First-principles data

crystal & symmetry & functional & result \\
\hline
Tl$_{3}$Pd$_{2}$NiY$_{3}$ & No. 189 & r²SCAN & density 9.88 g/cm³; energy above competing phases -5 meV/atom; cohesive energy 4.12 eV/atom; states at Fermi level 0.87 per eV per atom \\
Ni$_{4}$Mg$_{5}$Gd$_{8}$ & No. 10 & r²SCAN & density 6.24 g/cm³; cohesive energy 3.64 eV/atom; states at Fermi level 0.745 per eV per atom \\